Calculated properties

formula	symmetry	theory	remark	result
NaInSe2	No. 187	DFT (PBEsol)	-	cell volume (Z = 1) 102.5 Å³; volume per atom 25.64 Å³
Hf2Ti3GeO12	Pc	r2SCAN meta-GGA	-	unit-cell volume 371.5 Å³; number of formula units Z 2; volume per atom 10.32 Å³
defect chalcopyrite cadmium thiogallate	No. 82	DFT (PBEsol)	-	volume of the conventional unit cell 310.0 Å³; number of formula units Z 2
PtAu	P4/nmm	SG4	-	cell volume (Z = 2) 63.63 Å³
WC-type niobium nitride	-	r2SCAN meta-GGA	-	unit cell volume 22.17 Å³; number of formula units Z 1; volume per atom 11.09 Å³
Ta4V4FeCo3	No. 89	HSE06 hybrid DFT	-	unit cell volume 331.9 Å³; number of formula units Z 2
Cu3GeS4	No. 121	r2SCAN meta-GGA	-	unit cell volume (16 atoms) 287.4 Å³
In11S16	No. 115	r2SCAN meta-GGA	-	conventional cell volume 649.1 Å³; number of formula units Z 1
lead metavanadate	No. 162	HSE06 hybrid DFT	-	unit cell volume 113.9 Å³; number of formula units Z 1
inverse Heusler Co2NiAl	-	r2SCAN meta-GGA	-	unit-cell volume (Z = 4) 180.5 Å³; volume per atom 11.28 Å³
SnGe	P63mc	DFT (PBE)	-	cell volume (4 atoms) 121.0 Å³; volume per atom 30.26 Å³
TaNb2MoS8	No. 25	rev-vdW-DF2	-	unit cell volume 228.1 Å³; number of formula units Z 1
CsGaO2	Fd-3m	r2SCAN meta-GGA	-	volume of the unit cell 594.6 Å³; number of formula units Z 8
rutile nickel(II) fluoride	No. 136	DFT (PBEsol)	not the ground state	unit cell volume 65.84 Å³; number of atoms in the cell 6
B4P3N	No. 44	r²SCAN+rVV10	-	unit-cell volume 234.8 Å³; number of atoms in the cell 16
WPt3Cu2	No. 123	optPBE-vdW	-	unit cell volume 87.90 Å³; number of formula units Z 1
YPt5Al2	No. 139	r2SCAN meta-GGA	-	cell volume V 252.6 Å³; number of atoms in the cell 16
Y2Sc2AlN5	No. 12	r2SCAN meta-GGA	-	unit cell volume (20 atoms) 242.9 Å³
Cd3Cr2O7	No. 63	PBE+U	-	volume of the unit cell 564.0 Å³; number of formula units Z 4
In4B2P3Sb3	No. 156	DFT (PBEsol)	-	unit cell volume 290.4 Å³; number of atoms in the cell 12
TiVGe	No. 139	DFT (PBEsol)	-	unit cell volume 175.8 Å³; number of formula units Z 4
beta-mercury sulfide	No. 216	r²SCAN+SOC	-	unit cell volume 207.9 Å³; number of atoms in the cell 8
SrSbSeIF	No. 129	r²SCAN+rVV10	-	unit cell volume 284.7 Å³; number of formula units Z 2
Ni6BSi2	No. 189	r2SCAN meta-GGA	-	cell volume 89.98 Å³; number of atoms in the cell 9; volume per atom 9.997 Å³
Mg2In2IBr3Cl2	No. 69	DFT (PBEsol)	-	cell volume V 1126 Å³; number of atoms in the cell 40
SrPtGe	No. 198	DFT-LDA	-	cell volume (12 atoms) 277.5 Å³; volume per atom 23.13 Å³
Cs2OsS4	No. 11	r²SCAN+rVV10	-	conventional cell volume 456.4 Å³; number of atoms in the cell 14; volume per atom 32.60 Å³
tetragonal SrTiO3	I4/mcm	PET-OMat-S (machine-learned potential)	-	cell volume V 244.7 Å³; number of formula units Z 4
ZrV5Cr2	No. 139	DFT (PBEsol)	-	cell volume (16 atoms) 214.3 Å³
Ca4GdO(BO3)3	Cm	vdW-DF-cx	-	unit-cell volume 447.1 Å³; number of formula units Z 2; volume per atom 12.42 Å³
AlB3N3Sb	Cm	DFT (PBEsol)	-	unit cell volume (16 atoms) 197.1 Å³
Lu2Ga2P2SbAs	No. 3	r²SCAN+rVV10	-	volume of the unit cell (8 atoms) 183.3 Å³